First-principles data

Crystal, Space group, Case, Method, Remark, Result, expt.
rhombohedral Na₄BiIn₃S₈, "R3̄m, rhombohedral", -, r2SCAN, -, cv at 298 K 0.415 J/(g K), -
rutile-type iron(II) fluoride, -, -, r2SCAN+U, -, bulk modulus K 108 GPa, "bulk modulus 100 GPa (rutile, single crystal, 298 K, isothermal, K' fixed at 4.65, X-ray diffraction compression)"
Mg2AuZn, P4/mmm, -, r2SCAN, -, shortest Mg–Au bond length 2.81 Å; shortest Mg–Zn bond length 2.84 Å, -
orthorhombic MgCdTe₂, "Pmmm, orthorhombic", 3 + 3 superlattice, r2SCAN, -, mean separation ⟨d⟩ between magnesium and its 6 closest neighbors 2.990 Å, -
cubic YRhTe, "F4̄3m, cubic", -, r2SCAN, -, stiffness coefficient c11 178 GPa; stiffness coefficient c12 70.0 GPa; stiffness coefficient c44 45.9 GPa, -
orthorhombic B₅N₂P₂As, "Imm2, orthorhombic", -, MACE-MPA-0 (machine-learned potential), doubtful: it relaxed to a cell whose proportions differ from the given one's by over 8%, wavenumber of the lowest-lying optical phonon at the Brillouin zone centre (negative if imaginary) 162.0 cm-1, -
monoclinic Cu₃P₁₁, "Cm, monoclinic", -, r2SCAN, -, stiffness coefficient c46 -6.3 GPa, -
triclinic Sn₇Te₂Cl₁₀, "P1, triclinic", -, HSE06, -, theoretical band gap 1.78 eV, -
Sb4O5Br2, P21/c, -, r2SCAN+rVV10, -, formation energy from the elements -1.30 eV per atom, -
rhombohedral CdAl₄Sb₄O, "R3m, rhombohedral", -, HSE06, -, formation energy from the elements -0.47 eV per atom, -
monoclinic KSi₂P₃, "C2/c, monoclinic", -, r2SCAN shifted to the HSE06 gap, -, theoretical energy difference ΔE (absorption onset minus band gap) 0.81 eV; lowest photon energy with direct absorption coefficient α_dir ≥ 10 μm⁻¹ 2.89 eV; direct contribution to the absorption coefficient at 589 nm 0.14 per μm; ideal solar conversion efficiency of a 0.5 micron thick PV cell without phonon-assisted absorption 10.3 %, -
Sn2PtS3Se3, P3m1, +1.2% uniaxial strain along [0001], r2SCAN+D3(BJ), -, wavenumber of the lowest-lying optical phonon at the Brillouin zone centre (negative if imaginary) 18.88 cm-1, -
CrRu5, Amm2, -, r2SCAN, -, d ln μ/d ln V of the magnetic moment μ 3.09; bulk modulus 285 GPa, -
tetragonal SrGeF₄, "P4/nmm, tetragonal", -, HSE06, -, theoretical monolayer energy gap 5.70 eV, -
A15 trichromium silicide, -, -, r2SCAN, -, density of states within about 0.2 eV of the Fermi energy 0.654 states/eV per atom, -
Sr17Ge6N14, P-1, -, r2SCAN, -, density of states effective mass for electrons 0.20 m0; effective density of states for electrons at room temperature 2.2e+18 cm^-3; CB1–CB2 separation 0.61 eV; effective hole mass 2.1 m0; DOS effective mass m*_DOS (holes) 2.8 m0; Nv at room temperature 1.2e+20 cm^-3, -
RbKZn2F6, Fm-3m, -, PET-MAD-S 1.6 (machine-learned potential), -, formation energy from the elements -2.85 eV per atom, -
Zr5Ga4, P63/mcm, -, r2SCAN, -, N(EF) 0.85 per eV per atom, -
La2MgHfO6, P21/c, -, r2SCAN, -, one-dimensional rms displacement of La atoms at 298 K 0.073 Å; one-dimensional rms displacement of Mg atoms at 298 K 0.070 Å; one-dimensional rms displacement of Hf atoms at 298 K 0.058 Å; one-dimensional rms displacement of O atoms at 298 K 0.084 Å, -
cubic ScNi₃, "Pm3̄m, cubic", -, r2SCAN, -, interband part of Im ε(ω) at a photon energy of 3 eV 18; interband part of Im ε(ω) at a photon energy of 5 eV 8.4, -
alpha-osmium tetraphosphide, "P2₁/c, monoclinic", -, HSE06, -, lattice constant a 4.680 Å; lattice constant b 4.668 Å; c-axis lattice parameter 7.104 Å; calculated density 6.814 g cm⁻³; avg. NN distance rNN 2.207 Å; conventional unit cell angle β 99.45 degrees, "density 6.78 g/cm³ (r (CdP4 type), 298 K, X-ray density)"
B2 nickel monoaluminide, -, +1% uniaxial strain along [110], optB88-vdW, -, wavenumber of the lowest-lying optical phonon at the Brillouin zone centre (negative if imaginary) 269.9 cm-1, -
CaMg5Bi4, P-3m1, -, r2SCAN+rVV10, -, bulk modulus K 41 GPa, -
CaAgGe, Pnma, -, r2SCAN, "metallic, and in good metals electrons carry most of the heat", Pugh ratio (K/G) 1.73; compressional wave velocity 4.42 km s⁻¹; S-wave velocity VS 2.53 km s⁻¹; vm 2.81 km s⁻¹; θ_Debye 301 K; minimum lattice thermal conductivity 0.68 W/(m·K), -